Ni3Pt (#166) / r2SCAN / total magnetic moment per formula unit: 2.61 μB
Co4La3Si2B2Br (#119) / PBEsol / net moment: 0.00 μB per formula unit